DFT results

At the r2SCAN+D3(BJ) level, Cu$_{2}$SnTe$_{3}$ (Imm2, orthorhombic) (at 2 GPa) shows a DOS within ~0.2 eV of E$_{F}$ of 0.074 states/eV per atom.
According to r2SCAN+SOC, Sc$_{3}$HfCd$_{4}$ (P4/mmm, tetragonal) (on the lattice of Sc3HfZn4) (remark: doubtful: the average over energy may be far from the value at the Fermi level itself, and can even change the other way) has a DOS within ~0.2 eV of E$_{F}$ of 0.891 states/eV per atom.
At the DFT (r2SCAN) level, TaAu$_{5}$ (P4/mmm, tetragonal) (-0.75% uniaxial strain along [100]) shows a DOS within ~0.2 eV of E$_{F}$ of 0.429 states/eV per atom, an E$_{strained}$ − E$_{unstrained}$ of 0.384 meV/atom and a σ (uniaxial, tension positive) of -0.787 GPa.
At the DFT-PBEsol level, the (0 0 1) surface of Zr$_{6}$NbRh$_{5}$ (Immm, orthorhombic) (6.9 Å film) shows a DOS within ~0.2 eV of E$_{F}$ of 0.945 states/eV per atom.
At the optB88-vdW+SOC level, CeSi$_{2}$ (I4$_{1}$/amd, tetragonal) shows a DOS within ~0.2 eV of E$_{F}$ of 1.857 states/eV per atom.
According to DFT-PBEsol, TiMo$_{2}$Sb (P4$_{2}$/mmc, tetragonal) has a DOS within ~0.2 eV of E$_{F}$ of 0.521 states/eV per atom, a G$_{Hill}$ of 103.6 GPa, a Young's modulus E in the Hill approximation of 266.1 GPa, a C$_{11}$ of 395.3 GPa, a C$_{12}$ of 107.7 GPa and a C$_{13}$ of 123.1 GPa.
According to hybrid DFT (HSE06), Y$_{2}$NiAl$_{4}$Si$_{2}$ (I4/mmm, tetragonal) (remark: doubtful) has a DOS within ~0.2 eV of E$_{F}$ of 0.310 states/eV per atom.
According to hybrid DFT (HSE06), TiPd$_{2}$ (I4/mmm, tetragonal) (-1.5% uniaxial strain along [100]) has a DOS within ~0.2 eV of E$_{F}$ of 0.408 states/eV per atom and an average electron speed at the Fermi level of 4.910 10⁵ m/s.
According to optB86b-vdW, FeTe (P63/mmc) has a DOS within ~0.2 eV of E$_{F}$ of 0.951 states/eV per atom, an average electron speed at the Fermi level of 2.909 10⁵ m/s, a near-E$_{F}$ spin polarization of -19.53 % and a largest atomic spin magnetic moment of 1.640 μB. Measurements on FeTe (P4/nmm) find an ordered moment of 2 μB (for Fe, approximate, slightly off-stoichiometric).
According to hybrid DFT (HSE06), MoW7 (P4/mmm) has a DOS within ~0.2 eV of E$_{F}$ of 0.340 states/eV per atom.
At the HSE06+D3(BJ) level, ZrMoS$_{4}$ (Pm, monoclinic) (+1.5% biaxial strain in the (001) plane) shows a DOS within ~0.2 eV of E$_{F}$ of 0.195 states/eV per atom, an E$_{strained}$ − E$_{unstrained}$ of 5.952 meV/atom and an avg. in-plane stress (+ = tension) of 3.406 GPa.
According to OFR2, the (1 0 0) surface of Zr$_{2}$TiGe$_{2}$ (P4/mbm, tetragonal) (10.4 Å film) has a DOS within ~0.2 eV of E$_{F}$ of 1.106 states/eV per atom.
At the WC level, Pt$_{4}$Zr$_{4}$CN (C2/m, monoclinic) shows a DOS within ~0.2 eV of E$_{F}$ of 0.911 states/eV per atom.
According to DFT (r2SCAN), BaMg2Ag2Ga2 (R-3m) has a DOS within ~0.2 eV of E$_{F}$ of 0.524 states/eV per atom.
According to hybrid DFT (HSE06), Pt3Ni4Cu (I4/mmm) has a DOS within ~0.2 eV of E$_{F}$ of 0.395 states/eV per atom, a near-E$_{F}$ spin polarization of -36.42 % and a largest atomic spin magnetic moment of 0.963 μB.
According to optB86b-vdW, SrMgIn$_{3}$ (I$\bar{4}$m2, tetragonal) has a DOS within ~0.2 eV of E$_{F}$ of 0.273 states/eV per atom.
According to DFT (r2SCAN), the (11-20) surface of SrYPt2P2 (P-3m1) (6.1 Å film) has a DOS within ~0.2 eV of E$_{F}$ of 0.786 states/eV per atom.
At the DFT-PBEsol level, MgSn$_{2}$ (C2/m, monoclinic) shows a DOS within ~0.2 eV of E$_{F}$ of 0.440 states/eV per atom.
At the hybrid DFT (HSE06) level, CoCu$_{2}$In (P4/mmm, tetragonal) (remark: doubtful: the run may have ended in a false, metastable or unconverged electronic or spin state) shows a DOS within ~0.2 eV of E$_{F}$ of 0.235 states/eV per atom and an average electron speed at the Fermi level of 6.118 10⁵ m/s.
According to r2SCAN+D3(BJ), Hf3SSeTe4 (P3m1, no. 156) has a DOS within ~0.2 eV of E$_{F}$ of 0.143 states/eV per atom.
According to DFT-PBEsol, VRh (P2/m, monoclinic) (+2% biaxial strain in the (001) plane) has a DOS within ~0.2 eV of E$_{F}$ of 0.779 states/eV per atom, an E$_{strained}$ − E$_{unstrained}$ of 14.61 meV/atom and an avg. in-plane stress (+ = tension) of 8.286 GPa.
At the rMS-RPBEl level, La$_{2}$PdAs (Cmcm, orthorhombic) shows a DOS within ~0.2 eV of E$_{F}$ of 0.643 states/eV per atom.
At the TM level, Al (R$\bar{3}$m, rhombohedral) (at 5 GPa) shows a DOS within ~0.2 eV of E$_{F}$ of 0.388 states/eV per atom, an average electron speed at the Fermi level of 12.69 10⁵ m/s and an enthalpy relative to the bcc phase of -91.71 meV/atom.
According to DFT-PBEsol, Cu$_{3}$Ag$_{3}$In$_{2}$ (R$\bar{3}$m, rhombohedral) (+3% biaxial strain in the (10-10) plane, other dimensions held) (remark: doubtful: the k-mesh, or the interpolation on it, may be too coarse) has a DOS within ~0.2 eV of E$_{F}$ of 0.321 states/eV per atom.